First-principles data

r2SCAN+U+rVV10 predicts that Rb2CuI2Cl2 (Cmce) has a V<sub>zz</sub> at the Cl nucleus of 14.7 ×10²¹ V/m², an asymmetry parameter η of the Cl EFG tensor of 0.27, an unsigned quadrupole coupling constant (QCC) of Cl of 29.0 MHz and a frequency of the uppermost Cl NQR line of 14.7 MHz.

r2SCAN+rVV10 predicts that β-glycine (C2H5O2N) (P21) has a V<sub>zz</sub> at the N nucleus of 2.81 ×10²¹ V/m², an asymmetry parameter η of the N EFG tensor of 0.49, an unsigned quadrupole coupling constant (QCC) of N of 1.39 MHz and a frequency of the uppermost N NQR line of 1.21 MHz.

r2SCAN+rVV10 predicts that C<sub>13</sub>H<sub>11</sub>NO<sub>4</sub> (P-1, no. 2) has a V<sub>zz</sub> at the N nucleus of -7.35 ×10²¹ V/m², an asymmetry parameter η of the N EFG tensor of 0.18, an unsigned quadrupole coupling constant (QCC) of N of 3.63 MHz and a frequency of the uppermost N NQR line of 2.89 MHz.

DFT (r2SCAN) predicts that rutile GeO<sub>2</sub> (P4<sub>2</sub>/mnm, no. 136) has a V<sub>zz</sub> at the Ge nucleus of -3.36 ×10²¹ V/m², an asymmetry parameter η of the Ge EFG tensor of 0.70, an unsigned quadrupole coupling constant (QCC) of Ge of 15.9 MHz, a frequency of the uppermost Ge NQR line of 2.55 MHz, a V<sub>zz</sub> at the O nucleus of -13.0 ×10²¹ V/m² and an asymmetry parameter η of the O EFG tensor of 0.09.

DFT (r2SCAN) gives Sc<sub>5</sub>Zn<sub>4</sub>Al (P4/mmm, no. 123) a V<sub>zz</sub> at the Al nucleus of -0.85 ×10²¹ V/m², an asymmetry parameter η of the Al EFG tensor of 0.00, an unsigned quadrupole coupling constant (QCC) of Al of 3.02 MHz and a frequency of the uppermost Al NQR line of 0.907 MHz.

r2SCAN+rVV10 predicts that K<sub>2</sub>LiTlSb<sub>2</sub> (Ibam, no. 72) has a V<sub>zz</sub> at the K nucleus of -0.80 ×10²¹ V/m², an asymmetry parameter η of the K EFG tensor of 0.21, an unsigned quadrupole coupling constant (QCC) of K of 1.17 MHz, a frequency of the uppermost K NQR line of 0.587 MHz, a V<sub>zz</sub> at the Li nucleus of -0.06 ×10²¹ V/m² and an asymmetry parameter η of the Li EFG tensor of 0.62.

DFT (r2SCAN) predicts that Ca2FePt3Si4 (P-4m2) has a V<sub>zz</sub> at the Ca nucleus of 1.00 ×10²¹ V/m², an asymmetry parameter η of the Ca EFG tensor of 0.01, an unsigned quadrupole coupling constant (QCC) of Ca of 0.988 MHz, a frequency of the uppermost Ca NQR line of 0.212 MHz and an asymmetry parameter η of the Fe EFG tensor of 0.00.

DFT (r2SCAN) predicts that Sr2Pd3AgAs4 (P-4m2) has a V<sub>zz</sub> at the Sr nucleus of 0.84 ×10²¹ V/m², an asymmetry parameter η of the Sr EFG tensor of 0.93, an unsigned quadrupole coupling constant (QCC) of Sr of 6.20 MHz, a frequency of the uppermost Sr NQR line of 0.957 MHz, a V<sub>zz</sub> at the Ag nucleus of 0.80 ×10²¹ V/m² and an asymmetry parameter η of the Ag EFG tensor of 0.00.

r2SCAN+rVV10 predicts that C<sub>11</sub>H<sub>14</sub>N<sub>2</sub>OS (P-1, no. 2) has a V<sub>zz</sub> at the O nucleus of -15.6 ×10²¹ V/m², an asymmetry parameter η of the O EFG tensor of 0.08, an unsigned quadrupole coupling constant (QCC) of O of 9.67 MHz, a frequency of the uppermost O NQR line of 2.90 MHz, a V<sub>zz</sub> at the S nucleus of 20.6 ×10²¹ V/m² and an asymmetry parameter η of the S EFG tensor of 0.67.

r2SCAN+rVV10 predicts that Rb<sub>4</sub>Sc<sub>3</sub>PaSe<sub>8</sub> (R-3m, no. 166) has a V<sub>zz</sub> at the Sc nucleus of -0.43 ×10²¹ V/m², an asymmetry parameter η of the Sc EFG tensor of 0.36, an unsigned quadrupole coupling constant (QCC) of Sc of 2.28 MHz and a frequency of the uppermost Sc NQR line of 0.482 MHz.

r2SCAN+rVV10 gives Cu1 I3 Zn1 (P-1) a V<sub>zz</sub> at the Cu nucleus of -1.97 ×10²¹ V/m², an asymmetry parameter η of the Cu EFG tensor of 0.45, an unsigned quadrupole coupling constant (QCC) of Cu of 10.5 MHz, a frequency of the uppermost Cu NQR line of 5.43 MHz, a V<sub>zz</sub> at the Zn nucleus of 3.79 ×10²¹ V/m² and an asymmetry parameter η of the Zn EFG tensor of 0.11.

DFT (r2SCAN) predicts that Rh6BSb2 (C2/m) has a V<sub>zz</sub> at the B nucleus of 0.05 ×10²¹ V/m², an asymmetry parameter η of the B EFG tensor of 0.68, an unsigned quadrupole coupling constant (QCC) of B of 0.048 MHz, a frequency of the uppermost B NQR line of 0.026 MHz, a V<sub>zz</sub> at the Sb nucleus of -6.07 ×10²¹ V/m² and an asymmetry parameter η of the Sb EFG tensor of 0.21.

r2SCAN+rVV10 gives BaAg<sub>3</sub>Sb<sub>2</sub> (C2/m, no. 12) a V<sub>zz</sub> at the Ba nucleus of 0.81 ×10²¹ V/m², an asymmetry parameter η of the Ba EFG tensor of 0.67, an unsigned quadrupole coupling constant (QCC) of Ba of 4.63 MHz and a frequency of the uppermost Ba NQR line of 2.48 MHz.

r2SCAN+rVV10 gives TlSrTaS<sub>4</sub> (P2<sub>1</sub>/m, no. 11) a V<sub>zz</sub> at the Tl nucleus of -2.80 ×10²¹ V/m², an asymmetry parameter η of the Tl EFG tensor of 0.29, a V<sub>zz</sub> at the Sr nucleus of 3.92 ×10²¹ V/m², an asymmetry parameter η of the Sr EFG tensor of 0.45, an unsigned quadrupole coupling constant (QCC) of Sr of 28.9 MHz and a frequency of the uppermost Sr NQR line of 4.74 MHz.

r2SCAN+U+rVV10 gives Cs3NaMn2I9 (P-3m1) a V<sub>zz</sub> at the Na nucleus of -0.08 ×10²¹ V/m², an asymmetry parameter η of the Na EFG tensor of 0.00, an unsigned quadrupole coupling constant (QCC) of Na of 0.200 MHz, a frequency of the uppermost Na NQR line of 0.100 MHz, a V<sub>zz</sub> at the Mn nucleus of 0.51 ×10²¹ V/m² and an asymmetry parameter η of the Mn EFG tensor of 0.00.

DFT (r2SCAN) gives Ru<sub>5</sub>Ga<sub>4</sub>Ge (P4/mmm, no. 123) a V<sub>zz</sub> at the Ge nucleus of -0.81 ×10²¹ V/m², an asymmetry parameter η of the Ge EFG tensor of 0.00, an unsigned quadrupole coupling constant (QCC) of Ge of 3.82 MHz and a frequency of the uppermost Ge NQR line of 0.636 MHz.

r2SCAN+rVV10 predicts that K<sub>2</sub>SrPbCl<sub>6</sub> (P2<sub>1</sub>/c, no. 14) has a V<sub>zz</sub> at the K nucleus of -1.12 ×10²¹ V/m², an asymmetry parameter η of the K EFG tensor of 0.83, an unsigned quadrupole coupling constant (QCC) of K of 1.63 MHz, a frequency of the uppermost K NQR line of 0.901 MHz, a V<sub>zz</sub> at the Sr nucleus of -0.77 ×10²¹ V/m² and an asymmetry parameter η of the Sr EFG tensor of 0.69.

r2SCAN+rVV10 gives FrLi<sub>3</sub>Po<sub>2</sub> (C2/m, no. 12) a V<sub>zz</sub> at the Fr nucleus of -8.52 ×10²¹ V/m² and an asymmetry parameter η of the Fr EFG tensor of 0.09.

DFT (r2SCAN) predicts that LaWO<sub>4</sub>Br (C2/m, no. 12) has a V<sub>zz</sub> at the La nucleus of 3.72 ×10²¹ V/m², an asymmetry parameter η of the La EFG tensor of 0.42, an unsigned quadrupole coupling constant (QCC) of La of 18.6 MHz, a frequency of the uppermost La NQR line of 3.90 MHz, a V<sub>zz</sub> at the W nucleus of 17.4 ×10²¹ V/m² and an asymmetry parameter η of the W EFG tensor of 0.30.

r2SCAN+U gives Tm<sub>2</sub>Cu(SO<sub>4</sub>)<sub>2</sub>(TeO<sub>3</sub>)<sub>2</sub> (P-1, no. 2) a V<sub>zz</sub> at the S nucleus of -1.67 ×10²¹ V/m², an asymmetry parameter η of the S EFG tensor of 0.80, an unsigned quadrupole coupling constant (QCC) of S of 2.79 MHz and a frequency of the uppermost S NQR line of 1.54 MHz.

r2SCAN+rVV10 gives KAsP2S6 (P21) a V<sub>zz</sub> at the K nucleus of -0.63 ×10²¹ V/m², an asymmetry parameter η of the K EFG tensor of 0.94, an unsigned quadrupole coupling constant (QCC) of K of 0.912 MHz, a frequency of the uppermost K NQR line of 0.519 MHz, a V<sub>zz</sub> at the As nucleus of -13.6 ×10²¹ V/m² and an asymmetry parameter η of the As EFG tensor of 0.06.

r2SCAN+rVV10 gives NH<sub>4</sub>TlCl<sub>4</sub> (I4<sub>1</sub>/a, no. 88) a V<sub>zz</sub> at the Tl nucleus of 7.99 ×10²¹ V/m², an asymmetry parameter η of the Tl EFG tensor of 0.00, a V<sub>zz</sub> at the N nucleus of 0.081 ×10²¹ V/m², an asymmetry parameter η of the N EFG tensor of 0.00, an unsigned quadrupole coupling constant (QCC) of N of 0.040 MHz and a frequency of the uppermost N NQR line of 0.030 MHz.

r2SCAN+U gives SrCr<sub>10</sub>O<sub>15</sub> (Cmce, no. 64) a V<sub>zz</sub> at the Sr nucleus of -9.25 ×10²¹ V/m², an asymmetry parameter η of the Sr EFG tensor of 0.30, an unsigned quadrupole coupling constant (QCC) of Sr of 68.2 MHz and a frequency of the uppermost Sr NQR line of 11.3 MHz.

DFT (r2SCAN) gives RaSiO<sub>2</sub>(OH)<sub>2</sub> (P2<sub>1</sub>/c, no. 14) a V<sub>zz</sub> at the Ra nucleus of 21.7 ×10²¹ V/m², an asymmetry parameter η of the Ra EFG tensor of 0.98, a V<sub>zz</sub> at the Si nucleus of -4.20 ×10²¹ V/m² and an asymmetry parameter η of the Si EFG tensor of 0.92.